DFT results

With r2SCAN+DMFT at 600 K, we obtain for Ni5GeO4(BO3)2 [Pnma] (double counting: following, bands: r2scan, kelvin: 600) a share of one kind of magnetic ion in the states at the poorer edge of the gap by DMFT of 0.00 %.